r2SCAN+rVV10 predicts that F16TiY4 (space group P-1) has a theoretical band gap of 5.2 eV.
r2SCAN+rVV10 predicts that Hf0.53Lu0.47O1.77 glass (remark: a learned potential made the glass; this method failed its lab check; its conductivities tend to be low) has a Allen-Feldman thermal conductivity at 300 K of 0.765 W/(m K) and a thermal diffusivity at 300 K of 0.312 mm²/s.
r2SCAN+U predicts that Cl6LaNp (space group P-6) has a field gradient Vzz (La) of -3.28 ×10²¹ V/m², a field gradient's asymmetry (La) of 0.00, a quadrupole coupling size (La) of 16.3 MHz and a highest NQR line (La) of 3.50 MHz.
DFT-r2SCAN gives CuSeO3 (space group Pbca) a distance to the next valence band of its spin of 0.00 eV.
DFT-r2SCAN gives AuGe2In3La3 (space group P-62m) a states at the Fermi level per eV per atom of its element (La 5d) of 0.79, a states at the Fermi level per eV per atom of its element (La 4f) of 0.097, a states at the Fermi level per eV per atom of its element (Au 5d) of 0.22, a states at the Fermi level per eV per atom of its element (In 5s) of 0.10, a states at the Fermi level per eV per atom of its element (In 5p) of 0.33 and a states at the Fermi level per eV per atom of its element (Ge 4s) of 0.041.
r2SCAN+rVV10 gives half-Heusler HfNiSn (space group F-43m) a shear modulus of 89 GPa and a Young's modulus of 220 GPa. Experimentally, it has a shear modulus of 65.9 GPa (half-Heusler, isotropic polycrystal, printed as c44, RUS) and a Young's modulus of 161.1 GPa (half-Heusler, polycrystal, RUS).
r2SCAN+rVV10 gives Ba2GaGeAs (space group P21/m) an electrons per atom (filled shells, Ba 5p) of 6.0, a band centre from the Fermi level (filled shells, Ba 5p) of -13.68 eV, an electrons per atom (filled shells, Ga 4s) of 1.2, a band centre from the Fermi level (filled shells, Ga 4s) of -6.74 eV, an electrons per atom (filled shells, Ga 4p) of 2.2 and an electrons per atom (filled shells, Ge 4s) of 1.5.
DFT-r2SCAN gives a single yttrium impurity atom in luberoite (Pt5Se4) (remark: it replaces Pt; with a chemical potential of -0.21 eV for the replaced atom) a heat of solution from its element of -2.65 eV.
DFT-r2SCAN predicts that AlGeHf (space group Cmcm) has a shear modulus of 68.3 GPa, a Young's modulus of 171 GPa, a Poisson ratio of 0.25, a density of 8.68 g/cm³, a hydrostatic bulk modulus of 110 GPa and a universal anisotropy index of 1.1.
r2SCAN+rVV10 gives C14H12MnN6O6 (space group P21/c) an energy above hull of 207 meV/atom, a cohesive energy of 5.13 eV/atom and a density of 1.94 g/cm³.
DFT-HSE06 gives monoclinic Mo2O8Zr (space group C2/c) an electronic permittivity of 4.26, a refractive index of 2.06, a birefringence of 0.064, a reflectance below the gap of 0.121 and an electronic polarisability of 17.9 Å³ per formula unit.
r2SCAN+U and HSE06 gives AlLa2O6V (space group P21/c) an electronic permittivity of 4.52, an ionic permittivity of 21.1, a refractive index of 2.13, a birefringence of 0.078, a reflectance below the gap of 0.130 and an electronic polarisability of 14.9 Å³ per formula unit.
DFT-HSE06 gives a chemically disordered alloy of MgSe0.111Te0.889 (space group F-43m) a gaps to the conduction edge at other points (X) of 3.52 eV.
DFT-r2SCAN gives Ni4B3 (space group Pnma) a formation energy of -0.3 eV per atom. When Ni4B3 (Pnma) is measured, the formation enthalpy is -179.1 kJ/mol (orthorhombic, 298 K).
DFT-HSE06 gives Au2InBi (space group Pmmn) a theoretical band gap with spin-orbit coupling of 0.00 eV.
DFT-r2SCAN predicts that CuGeNO (space group Pmc21) has a density of 5.23 g/cm³, an energy above competing phases of 102 meV/atom and a cohesive energy of 4.48 eV/atom.
r2SCAN+rVV10 predicts that BaTeSe2 (space group C222) has an electrons per atom (filled shells, Se 4p) of 4.8 and a band centre from the Fermi level (filled shells, Se 4p) of -2.64 eV.
DFT-r2SCAN gives B2GaO6Sc (space group R-3) a mean Bader basin volume (Sc) of 8.4 Å³, a mean Bader basin volume (Ga) of 6.9 Å³, a mean Bader basin volume (B) of 1.4 Å³ and a mean Bader basin volume (O) of 12.4 Å³.
DFT-r2SCAN predicts that CuMg30ZnO32 (space group P4/mmm) has an energy above hull of 11 meV/atom, a cohesive energy of 5.16 eV/atom and a density of 3.82 g/cm³.
DFT (LDA) predicts that Al4GaNi (space group P4/mmm) has a theoretical band gap of 0.0 eV.
diffusion Monte Carlo on cohesion (with LDA's fixed nodes) predicts that Cl8K6Mg (space group Fm-3m) has a cohesive energy by diffusion Monte Carlo of 3.44 eV per atom.
r2SCAN with HSE06 band edges predicts that interstitial Na in C (space group Fd-3m) (remark: further charges may be stable) has an emission width at 300 K (hole capture at charge 0) of 0.69 eV.
DFT-r2SCAN gives Ba2O6RuZn (space group Fm-3m) a unscreened plasma energy of free electrons of 1.31 eV, a lowest plasmon of 0.65 eV, a width of clear window above plasmon of 0.88 eV, a sunlight absorbed by an opaque piece of 75 %, a daylight through a 10 nm film of 57 % and a mean interband ε2 from 800 to 2500 nm of 0.60.
r2SCAN+rVV10 predicts that AsBiO3 (space group P21/c) has an elastic constant (C11) of 95.8 GPa, an elastic constant (C12) of 18.5 GPa, an elastic constant (C13) of 20.6 GPa, an elastic constant (C22) of 65.2 GPa, an elastic constant (C23) of 19.7 GPa and an elastic constant (C33) of 87.3 GPa.
DFT-r2SCAN gives CuGa3P2Se2 (space group P-4m2) a rms displacement along one axis at 0 K (Cu) of 0.052 Å, a rms displacement along one axis at 0 K (Ga) of 0.042 Å, a rms displacement along one axis at 0 K (P) of 0.047 Å and a rms displacement along one axis at 0 K (Se) of 0.041 Å.
r2SCAN+SOC predicts that conduction electrons in γ-B has a highest power factor over relaxation time (300 K) of 19 ×10¹⁰ W/(m K² s), a highest power factor over relaxation time (600 K) of 47 ×10¹⁰ W/(m K² s) and a highest power factor over relaxation time (900 K) of 72 ×10¹⁰ W/(m K² s).
DFT-r2SCAN gives MgO4TlV (space group F-43m) a nearest neighbours (V–O) of 1.70 Å, a nearest neighbours (Mg–O) of 1.90 Å and a nearest neighbours (Tl–O) of 3.46 Å.
DFT-r2SCAN gives ScFeRu2C (space group P4/mmm) a states at the Fermi level per eV per atom of its element (Sc 3d) of 0.088, a states at the Fermi level per eV per atom of its element (Fe 3d) of 0.64, a states at the Fermi level per eV per atom of its element (Ru 4d) of 0.51 and a states at the Fermi level per eV per atom of its element (C 2p) of 0.065.
DFT-r2SCAN gives La8RuRhIr2 (space group P2/m) a field gradient Vzz (Ru) of 3.99 ×10²¹ V/m², a field gradient's asymmetry (Ru) of 0.63, a quadrupole coupling size (Ru) of 44.4 MHz, a highest NQR line (Ru) of 12.5 MHz, a field gradient Vzz (Rh) of 5.32 ×10²¹ V/m² and a field gradient's asymmetry (Rh) of 0.27.
DFT-HSE06 gives a Mg dopant on an Ag site in AgO4SrV (space group P21/m) (1 in every 4 substituted) (remark: doubtful: a missing or small moment may come from starting with too little spin, or none) a theoretical widest gap near the Fermi level of 3.600 eV and a theoretical gap between filled and empty levels of 0.000 eV.
DFT-r2SCAN predicts that CuFeHfZr (space group F-43m) has an interband ε2 (3 eV) of 13 and an interband ε2 (5 eV) of 10.
r2SCAN+rVV10 predicts that Br2Cl6Pu (space group C2/c) has an electron mass (at 4° from c) of 16 m_e.